First-principles data

r2SCAN+rVV10 gives Be₂In₂Al₂SeS₇ (P1) a ρ_calc of 3.44 g/cm^3, an energy relative to competing phases of 32 meV/atom and an energy of cohesion of 4.24 eV/atom.

HSE06 gives La₆O₈(O₂) (P3̄1m) a calculated band gap E_g of 4.95 eV.

r2SCAN+U predicts that Y₂MnFeO₆ (P2₁/c) has a magnetic moment of 0.00 μB/atom.

r2SCAN gives double perovskite Sr₂CaIrO₆ a V_zz(Sr) of -4.31 ×10²¹ V/m², an EFG asymmetry parameter η at the Sr site of 0.27, a magnitude of the Sr quadrupole coupling constant of 31.8 MHz, a maximum strontium nuclear quadrupole resonance (NQR) frequency of 5.27 MHz, a V_zz(Ca) of 0.39 ×10²¹ V/m² and an EFG asymmetry parameter η at the Ca site of 0.85.

PET-OMat-S (machine-learned potential) gives ZrZnSnAl (Pmmm) a cell volume per atom of 19.0 A^3/atom.

HSE06 gives C₁₇H₄₀N₈O₁₀ (C2) a calculated band gap E_g of 6.29 eV.

r2SCAN gives NiTeS₂ (R3̄m) an average partial charge on nickel by Bader partitioning of 0.80 e, an average partial charge on tellurium by Bader partitioning of 0.41 e and an average partial charge on sulfur by Bader partitioning of -0.60 e.

r2SCAN + spin-orbit coupling predicts that SmAlGe (I41md) (remark: The undoped crystal's own electrons and holes change the coefficient by 10 μV/K or more up to 10²⁰ per cm³ at 300 K, up to 10²⁰ at 600 K and up to 10²¹ at 900 K, and the second set's often at heavier doping and lower temperature too. Those values, of which some even have their sign reversed, hang on the overlap, and on giving electrons and holes the same relaxation time. r2SCAN can close a real gap. In the DFT code and without spin-orbit coupling, HSE06 gives these bands no gap) has an electrical conductivity per relaxation time σ/τ of the undoped material at 300 K of 25 ×10¹⁸ per Ω m s, an electrical conductivity per relaxation time σ/τ of the undoped material at 600 K of 37 ×10¹⁸ per Ω m s and an electrical conductivity per relaxation time σ/τ of the undoped material at 900 K of 55 ×10¹⁸ per Ω m s.

r2SCAN + spin-orbit coupling predicts that BaMgSbH (P3m1) has a valence-band spin-orbit splitting Δ_SO of 0.51 eV, a VB spin splitting of 0.00 meV, a linear-in-k valence-band spin-splitting parameter of 0.14 eV Å and a conduction-electron spin splitting of 16 meV.

r2SCAN+rVV10 with HSE06 band edges gives a B substitutional on Si (BSi) in Sr₃SiO (Pnma) (in the growth that favours it most) an energy of formation for net charge +1 with the electron chemical potential at the VBM of 2.41 eV, an energy of formation for net charge 0 with the electron chemical potential at the VBM of 2.46 eV and an energy of formation for net charge -1 with the electron chemical potential at the VBM of 2.83 eV.

r2SCAN+rVV10 with HSE06 band edges predicts that a Si substitutional on In (SiIn) in zinc-blende indium monophosphide (F4̄3m) (in the growth that favours it most) (remark: further charges may be stable) has a defect formation energy with E_F halfway between the VBM and CBM of 0.15 eV.

r2SCAN with HSE06 band edges predicts that a Mg substitutional on In (MgIn) in orthorhombic barium indium oxide (site 4b at 0.25 0.56 0.03, in the growth that favours it most) (remark: further charges may be stable) has an energy of formation for net charge +1 with the electron chemical potential at the VBM of 1.75 eV.

r2SCAN gives Ca₂Ag₃Sn₂ (C2/m) an interband contribution to ε_2 at 0.5 eV of 43, an interband contribution to ε_2 at 0.75 eV of 25, an interband contribution to ε_2 at 1 eV of 24, an interband contribution to ε_2 at 1.25 eV of 24, an interband contribution to ε_2 at 1.5 eV of 27 and an interband contribution to ε_2 at 2 eV of 18.

r2SCAN gives Hf₄Al₃C₆ (P6₃/mmc) an interband contribution to ε_2 at 0.5 eV of 0.00, an interband contribution to ε_2 at 0.75 eV of 0.00, an interband contribution to ε_2 at 1 eV of 3.1, an interband contribution to ε_2 at 1.25 eV of 20, an interband contribution to ε_2 at 1.5 eV of 14 and an interband contribution to ε_2 at 2 eV of 4.6.

LDA predicts that OsRuAs₄ (P2/m) has an E_f of -0.33 eV/atom.

r2SCAN+rVV10 predicts that β-Mg₂Si (110)/orthorhombic GeS (001) has a separation work of 0.687 J/m^2, a d_min (film–substrate) of 2.33 Å and an interface dipole (ID) of 0.152 eV.

r2SCAN gives ZnPdRh2O6 (Cmmm) an average interband dielectric loss factor ε″ over the 800–2500 nm band of 9.6.

r2SCAN predicts that Ti₃Zn₄Ga₂ (C2/m) has an elastic modulus c11 of 241 GPa, an elastic modulus c12 of 71.5 GPa, an elastic modulus c13 of 52.1 GPa, an elastic modulus c22 of 249 GPa, an elastic modulus c23 of 69.3 GPa and an elastic modulus c33 of 233 GPa.

HSE06+D3 gives RuO2 (Pa-3) (remark: in its own antiferromagnetic order) a magnetic moment of 0.00 μB/atom.

r2SCAN + spin-orbit coupling predicts that K₂P₂S₆ (Immm) has a Seebeck coefficient at zero doping and T = 900 K of -90 μV K⁻¹.

r2SCAN+rVV10 with HSE06 band edges predicts that the H interstitial (Hᵢ) in Ba₂SiSe₄ (P2₁/m) has a charge-state transition level (−/+) referenced to the VBM of 1.58 eV and a charge-state transition level (−/+) under the CBM of 1.67 eV.

r2SCAN gives MgTaIr₂ (I4/mmm) (remark: metallic, and in good metals electrons carry most of the heat) an electronic thermal conductivity LσT at 300 K (Wiedemann–Franz) of 51 W m⁻¹ K⁻¹, a Pugh's ratio B/G of 1.96, a v_l of 5.04 km/s, a transverse sound velocity of 2.78 km/s, a v_m of 3.10 km/s, a Debye temperature of 371 K and a minimum lattice contribution to the thermal conductivity of 0.95 W m⁻¹ K⁻¹.

LDA predicts that Au3Sn (Fm-3m) has an E_f of -0.05 eV/atom.

r2SCAN gives Zr₂Nb₄C₃As₃ (C2/c) a DOS at the Fermi level of 0.25 per eV per atom.

r2SCAN gives YFeAl₁₁ (C2/m) a V_zz(Y) of -1.41 ×10²¹ V/m², an EFG asymmetry parameter η at the Y site of 0.96, a V_zz(Fe) of 1.74 ×10²¹ V/m² and an EFG asymmetry parameter η at the Fe site of 0.26.

HSE06 predicts that Rb₂InAt₆O₁₈ (R3̄) has a calculated bandgap E_g for a single spin orientation of 3.99 eV.

r2SCAN predicts that CrSbS₂ (R3̄m) has a 3p orbital population per S atom (occupied states) of 4.7 and an occupied S 3p band center relative to the Fermi level of -3.81 eV.

r2SCAN gives Ta₂Cr₃Al (R3̄m) a ρλ figure of merit along the worst transport axis of 15.1 ×10⁻¹⁶ Ω m².

r2SCAN gives Ba₃Al₃N₅ (P1̄) an electron DOS mass m_de of 1.9 mₑ, a N_c at 300 K of 6.3e+19 cm⁻³, a CB1–CB2 separation of 0.35 eV, a hole effective mass of 1.8 mₑ, an effective hole mass for density of states calculations of 3.3 mₑ and a valence-band effective DOS at 300 K of 1.5e+20 cm⁻³.

r2SCAN predicts that Ca₂Pd (I4/mcm) has a 4d orbital population per Pd atom (occupied states) of 9.7 and an occupied Pd 4d band center relative to the Fermi level of -3.03 eV.

r2SCAN gives Ti₄Ga₃Al (Pmmm) a highest phonon energy ħω_max of 44 meV.

r2SCAN with HSE06 band edges gives NbPt₂ on an AlN (0001̄) substrate (remark: this method failed its lab check) an n-type Schottky barrier of 2.88 eV and a p-type Schottky barrier of 2.73 eV.